Calculated properties

InCoO4 [P21/c] / DFT (r2SCAN) / cell volume 127.0 Å³ / number of formula units Z 2 / volume per atom 10.59 Å³